Simulation summary

formula; space group; case; functional; result
AlAs2O6; P6_3; -; r2SCAN; bulk modulus B 57 GPa
Pd12PtSn3; P4/mmm; -; r2SCAN; density of states at the Fermi level with spin-orbit coupling 0.48 per eV per atom
Ba2Zn2Sb2O; P6_3/mmc; -; HSE06 + spin-orbit coupling; "undoped thermopower S at 600 K with relaxation time inversely proportional to the DOS 534 μV/K; undoped thermopower S at 900 K with relaxation time inversely proportional to the DOS 304 μV/K"
SrLaMgRuO6; Pc; -; r2SCAN; "max. phonon frequency 738 1/cm; phonon band center 331 1/cm; Debye temperature from the first moment of the phonon density of states 635 K; widest gap in the phonon density of states 50 1/cm; phonon zero-point energy EZP 61.6 meV atom⁻¹; gravimetric heat capacity at constant volume (298 K) 0.440 J/g·K"
V3W11Mo2SnAs; I4mm; -; r2SCAN; "volumetric mass density 14.75 g/cm³; cohesion energy 6.65 eV/atom; electronic DOS g(EF) 0.482 per eV per atom"
Y3InN; Pm-3m; -; isotropic Eliashberg theory in r2SCAN; superconducting critical temperature Tc from the isotropic Eliashberg equations 0.0 K
potassium chromite; R-3m; at 600 K; r2SCAN+U; "phonon thermal conductivity in the a direction inside one 100 nm grain 10 W/m-K; b-axis κph within one 100 nm crystallite 10 W/m-K; κL ∥ c (within one 100 nm grain) 4.4 W/m-K"
HoWB4; Pbam; -; r2SCAN; "K/G 1.12; speed of sound (longitudinal) 7.03 km/s; sound velocity vT (shear mode) 4.49 km/s; Debye velocity 4.93 km/s; Debye temperature θD 671 K; amorphous limit of the lattice thermal conductivity 1.9 W/m-K"
YAlC; Cmcm; (130) surface; r2SCAN+rVV10; vacuum work function 3.0 eV
KPr(SO4)2; P-1; neutral sulfur vacancy, site 2i at 0.28 0.8 0.95, S-rich; r2SCAN; change in total magnetization ΔM (4f moments not counted) 0.0 μ_B
ordered Ba0.5Ca0.5SeO4; R-3; -; r2SCAN; "max. phonon frequency 918 1/cm; highest zone-center longitudinal optical phonon frequency 918 1/cm; phonon band center 370 1/cm; Debye temperature from the first moment of the phonon density of states 710 K; widest gap in the phonon density of states 378 1/cm; phonon zero-point energy EZP 68.8 meV atom⁻¹"
BaLa2In2S7; Pbam; -; r2SCAN+rVV10; calculated Eg 1.7 eV